First-principles data

HSE06 predicts that CoCrN2 [P63mc] (remark: doubtful: a missing or small moment may come from starting with too little spin, or none) has a cell volume V (Z = 2) of 65.59 Å³.